Calculated properties

Calculations on C3 Sc4 in I4/mmm with DFT (r2SCAN) yield a cell volume (Z = 2) of 205.5 Å³. Calculations on Fe1 O9 Rh1 Zn6 in P63/mmc with r2SCAN+U yield a cell volume of 391.0 Å³ and a number of formula units Z of 2.